Calculated properties

CoNi4 (I4/m), +4.5% shear strain between [110] and [001]; PBEsol+DMFT; electronic heat capacity coefficient: 127.75 mJ/(mol K²)
Rh3GaB (P63/mmc); DFT-r2SCAN; hull distance: 122 meV/atom; cohesive energy of the solid: 5.43 eV atom⁻¹; density of states at the Fermi energy: 0.74 per eV per atom; bare electronic specific heat coefficient γ: 8.70 mJ/(mol K²); crystallographic density D$_{x}$: 10.08 g/cm^3
ordered Mg$_{0.75}$Cd$_{0.25}$As$_{2}$ (C222, No. 21); PET-OMAD-S (machine-learned potential); isotropically averaged linear thermal expansion coefficient (TEC) at 300 K: 8.236 ppm/°C; Grüneisen parameter at 300 K: 0.561; C$_{P}$(T = 300 K): 70.68 J/(mol K); S_298.15: 108.99 J/(mol K)
Pd$_{5}$Al$_{2}$ intermetallic (Ibam, No. 72); DFT-r2SCAN; hull distance: 36 meV/atom; cohesive energy of the solid: 4.65 eV atom⁻¹; density of states at the Fermi energy: 0.32 per eV per atom; bare electronic specific heat coefficient γ: 5.18 mJ/(mol K²); crystallographic density D$_{x}$: 9.44 g/cm^3
NaPt3Ga2 (P6/mmm), element: Na; PBEsol, harmonic, at constant volume; constant-volume heat capacity at 298 K (PBEsol, harmonic approximation): 143.4 J/(mol K)
LuO$_{4}$Y (Cm, No. 8); a learned potential, harmonic, on a structure that the potential relaxed and DFT didn't; MLIP ratio of the top to the bottom of the first phonon gap (1 if gapless): 1.52; E$_{ZP}$ (ML potential): 65.7 meV/atom; vibrational contribution to the entropy at T = 298 K (ML potential): 114.6 J/(mol K)
BaPr$_{3}$Cu$_{4}$ intermetallic (R$\bar{3}$m, No. 166), element: Ba; a learned potential, harmonic, on a structure that the potential relaxed and DFT didn't; MLIP ratio of the top to the bottom of the first phonon gap (1 if gapless): 1; E$_{ZP}$ (ML potential): 20.1 meV/atom; vibrational contribution to the entropy at T = 298 K (ML potential): 360.0 J/(mol K); Ba phonon band center (MLIP): 55 cm^-1; √⟨u²⟩ per Cartesian direction for Ba at T = 298 K (machine-learned force field): 0.158 Å
TaTiSi$_{4}$ (tantalum titanium silicide) (C2/m, No. 12); PBEsol+DMFT; electronic heat capacity coefficient: 6.864 mJ/(mol K²)
La$_{5}$Sn$_{3}$ intermetallic (P6$_{3}$/mcm, No. 193); DFT-r2SCAN; molar heat capacity at constant volume at 50 K: 124.0 J/(mol K); molar heat capacity at constant volume at 100 K: 174.4 J/(mol K); molar heat capacity at constant volume at 200 K: 192.8 J/(mol K); molar heat capacity at constant volume at 298 K: 196.8 J/(mol K); molar heat capacity at constant volume at 600 K: 198.4 J/(mol K); molar heat capacity at constant volume at 1000 K: 199.2 J/(mol K)
ordered W$_{0.25}$Mo$_{0.75}$C (Pmn2$_{1}$, No. 31); PBEsol+DMFT; electronic heat capacity coefficient: 0.942 mJ/(mol K²)
B$_{8}$Eu$_{3}$O$_{16}$ (P$\bar{1}$, No. 2); DFT-r2SCAN; hull distance: 0.0 meV/atom; cohesive energy of the solid: 6.64 eV atom⁻¹; density of states at the Fermi energy: 0.53 per eV per atom; bare electronic specific heat coefficient γ: 33.8 mJ/(mol K²); crystallographic density D$_{x}$: 5.27 g/cm^3
Ge$_{3}$N$_{4}$Y$_{2}$ (Pma2, No. 28); PET-MAD, harmonic, on a structure that the potential relaxed and DFT didn't; MLIP ratio of the top to the bottom of the first phonon gap (1 if gapless): 1; E$_{ZP}$ (ML potential): 62.7 meV/atom; vibrational contribution to the entropy at T = 298 K (ML potential): 182.7 J/(mol K)
tysonite lanthanum fluoride (LaF3) (P$\bar{3}$c1, No. 165); DFT-r2SCAN; molar heat capacity at constant volume at 50 K: 18.4 J/(mol K); molar heat capacity at constant volume at 100 K: 47.2 J/(mol K); molar heat capacity at constant volume at 200 K: 78.0 J/(mol K); molar heat capacity at constant volume at 298 K: 88.8 J/(mol K); molar heat capacity at constant volume at 600 K: 96.8 J/(mol K); molar heat capacity at constant volume at 1000 K: 98.8 J/(mol K) [experiment: heat capacity 99.2 J/(mol K)]
PdTiF$_{6}$ (palladium titanium fluoride) (R$\bar{3}$, No. 148); DFT-r2SCAN; S$_{vib}$ at 50 K: 16.8 J/(mol K); S$_{vib}$ at 100 K: 56.8 J/(mol K); S$_{vib}$ at 200 K: 134.4 J/(mol K); S$_{vib}$ at 298 K: 196.0 J/(mol K); S$_{vib}$ at 600 K: 321.6 J/(mol K); S$_{vib}$ at 1000 K: 420.0 J/(mol K)
ScTaC$_{2}$ (scandium tantalum carbide) (R$\bar{3}$m, No. 166); DFT-r2SCAN; hull distance: 0.0 meV/atom; cohesive energy of the solid: 7.63 eV atom⁻¹; density of states at the Fermi energy: 0.12 per eV per atom; bare electronic specific heat coefficient γ: 1.12 mJ/(mol K²); crystallographic density D$_{x}$: 8.87 g/cm^3; ΔH$_{f}$ (incl. SOC): -0.827 eV atom⁻¹
Mn$_{3}$N (manganese nitride) (P$\bar{6}$m2, No. 187); PBEsol+DMFT; electronic heat capacity coefficient: 9.188 mJ/(mol K²)
CuAgAl$_{2}$Se$_{4}$ (copper silver aluminum selenide) (I$\bar{4}$, No. 82); DFT-PBEsol; isotropically averaged linear thermal expansion coefficient (TEC) at 300 K: 5.572 ppm/°C; Grüneisen parameter at 300 K: 0.669; C$_{P}$(T = 300 K): 185.12 J/(mol K); S_298.15: 285.28 J/(mol K)
Ga$_{2}$MoO$_{6}$ (gallium molybdenum oxide) (P4$_{2}$/mnm, No. 136); DFT-r2SCAN; molar heat capacity at constant volume at 50 K: 19.8 J/(mol K); molar heat capacity at constant volume at 100 K: 60.3 J/(mol K); molar heat capacity at constant volume at 200 K: 129.6 J/(mol K); molar heat capacity at constant volume at 298 K: 167.4 J/(mol K); molar heat capacity at constant volume at 600 K: 206.1 J/(mol K); molar heat capacity at constant volume at 1000 K: 217.8 J/(mol K)
Mg$_{3}$Fe$_{2}$O$_{7}$ (magnesium iron oxide) (Cmc2$_{1}$, No. 36); harmonic phonons in HSE06 (with PBEsol+U's Born charges); vibrational contribution to the entropy at T = 298 K at the HSE06 level: 194 J/(mol K); harmonic vibrational specific heat C$_{v}$ at T = 298 K calculated with HSE06: 223 J/(mol K); upper-to-lower edge frequency ratio of the lowest phonon band gap (HSE06, 1 if no gap): 1; highest Γ-point phonon frequency without LO-TO splitting (HSE06): 696 cm^-1; HSE06 most negative phonon frequency (0 if no imaginary modes): 0 cm^-1; minimum Γ-point optical mode frequency with the HSE06 hybrid functional (imaginary modes negative): 101 cm^-1
Ba3Al2P4 (C2/c); r2SCAN+rVV10; S$_{vib}$ at 50 K: 40.5 J/(mol K); S$_{vib}$ at 100 K: 106.2 J/(mol K); S$_{vib}$ at 200 K: 216.0 J/(mol K); S$_{vib}$ at 298 K: 294.3 J/(mol K); S$_{vib}$ at 600 K: 443.7 J/(mol K); S$_{vib}$ at 1000 K: 556.2 J/(mol K)
ScTi$_{2}$Ni$_{3}$ intermetallic (P4/mmm, No. 123); DFT-r2SCAN; hull distance: 26 meV/atom; cohesive energy of the solid: 4.96 eV atom⁻¹; density of states at the Fermi energy: 0.65 per eV per atom; bare electronic specific heat coefficient γ: 9.18 mJ/(mol K²); crystallographic density D$_{x}$: 6.16 g/cm^3
GeLaMg$_{2}$N (Cmcm, No. 63); DFT-r2SCAN; hull distance: 63 meV/atom; cohesive energy of the solid: 4.03 eV atom⁻¹; density of states at the Fermi energy: 0.09 per eV per atom; bare electronic specific heat coefficient γ: 1.05 mJ/(mol K²); crystallographic density D$_{x}$: 4.82 g/cm^3
Ta$_{7}$Ni intermetallic (I4/mmm, No. 139), same cell size and shape as V$_{7}$Ni; PBEsol+DMFT; electronic heat capacity coefficient: 11.328 mJ/(mol K²)
SiBON glass (26.8 at.% Si, 8.5 at.% B, 61.5 at.% O and 3.2 at.% N); r2SCAN+rVV10 (remark: a learned potential made the glass); vibrational entropy at 300 K: 1.61 k_B per atom; ZPE: 111 meV/atom
WRhNiAg intermetallic (P4mm, No. 99); PBEsol+DMFT; electronic heat capacity coefficient: 15.056 mJ/(mol K²)
La$_{5}$PdIn$_{2}$ intermetallic (Pbam, No. 55); DFT-r2SCAN; hull distance: 31 meV/atom; cohesive energy of the solid: 4.12 eV atom⁻¹; density of states at the Fermi energy: 0.94 per eV per atom; bare electronic specific heat coefficient γ: 17.76 mJ/(mol K²); crystallographic density D$_{x}$: 6.69 g/cm^3
PdGaSn intermetallic (Pnma, No. 62); DFT-r2SCAN; hull distance: 108 meV/atom; cohesive energy of the solid: 3.73 eV atom⁻¹; density of states at the Fermi energy: 0.34 per eV per atom; bare electronic specific heat coefficient γ: 2.43 mJ/(mol K²); crystallographic density D$_{x}$: 8.23 g/cm^3; ΔH$_{f}$ (incl. SOC): -0.326 eV atom⁻¹
FeTaSe$_{4}$ (iron tantalum selenide) (Pmn2$_{1}$, No. 31); r2SCAN+rVV10; hull distance: 20 meV/atom; cohesive energy of the solid: 4.64 eV atom⁻¹; density of states at the Fermi energy: 0.18 per eV per atom; bare electronic specific heat coefficient γ: 2.58 mJ/(mol K²); crystallographic density D$_{x}$: 7.31 g/cm^3; ΔH$_{f}$ (incl. SOC): -0.627 eV atom⁻¹
Ag3Bi3MnSe8 (R-3m); r2SCAN+rVV10; hull distance: 45 meV/atom; cohesive energy of the solid: 3.17 eV atom⁻¹; density of states at the Fermi energy: 0.35 per eV per atom; bare electronic specific heat coefficient γ: 12.3 mJ/(mol K²); crystallographic density D$_{x}$: 7.29 g/cm^3; ΔH$_{f}$ (incl. SOC): -0.309 eV atom⁻¹
Ni$_{2}$AuCuN (nickel gold copper nitride) (P4/mmm, No. 123); PBEsol+DMFT; electronic heat capacity coefficient: 11.000 mJ/(mol K²)
Hf6Al6N (Fd-3m); DFT-r2SCAN; specific heat (300 K): 0.238 J g⁻¹ K⁻¹; electronic specific heat C$_{el}$: 4 J/(mol K)
Te-Se-P glass (26 at.% Se and 10 at.% P, balance Te); r2SCAN+rVV10 (remark: a learned potential made the glass); vibrational entropy at 300 K: 5.72 k_B per atom; ZPE: 21.5 meV/atom